DFT results

- LaMg2Al (Cmcm): r2SCAN meta-GGA electronic density of states at the Fermi level N(E_F) 0.31 per eV per atom
- WMo2S2Se2Te2 (P3m1), (0001) biaxial strain, ε = -3%: PET-OMat-S+D3(BJ) (machine-learned potential) atomic volume 19.9 Å³/atom
- V6WAl (Pm-3): r2SCAN meta-GGA unscreened free-carrier plasma energy ħω_p 2.68 eV, lowest plasmon frequency 21.62 eV, plasmonic quality factor −ε_1/ε_2 at 633 nm 0.29, solar absorptance of an opaque sample 34 %, luminous transmittance of a 10 nm thick film 18 %, avg. Im ε_inter for λ from 800 to 2500 nm 77
- Ba3Cu2O5 (Immm), (001)-oriented surface, outermost layer BaO, subsurface CuO, from the bulk band edges: r2SCAN meta-GGA surface electron affinity 1.38 eV
- VAg2 (C2/m): PET-OMAD-S (machine-learned potential) atomic volume 15.9 Å³/atom
- ordered InSb0.75As0.25 (P-43m): r²SCAN+rVV10 shear modulus μ 23 GPa, tensile modulus 60 GPa
- Y3Si6N11 (P4bm): r2SCAN meta-GGA maximum thickness-shear-mode (TSM) coupling coefficient k² 5.0 %, maximum e_31,f of a clamped film 0.41 C/m2, maximum thin-film energy harvesting figure of merit 1.3 GPa
- Sr3Al3Ge2NbO14 (P321): HSE06 hybrid DFT atomic volume 13.2 Å³/atom
- Rb2NbSe3 (P-1): r²SCAN+rVV10 shifted to the HSE06 gap refractive index at 589 nm in a direction 4° from the a axis 2.28, refractive index (589 nm, 25° from c) 2.42, principal refractive index at 589 nm (34° from b) 2.46
- TiNbO3 (R-3): r2SCAN meta-GGA ρ_calc 5.71 g/cc, formation energy ΔE_cp relative to the most competing phases 123 meV/atom, E_coh 6.72 eV atom⁻¹, electronic DOS g(E_F) 0.14 per eV per atom
- Ti6MoCo5 (Cmmm): r2SCAN meta-GGA density of states N(E) averaged over approximately E_F ± 0.4 eV 0.911 states/eV per atom
- W3Ru (Immm): GGA-PBEsol E_form 0.16 eV atom⁻¹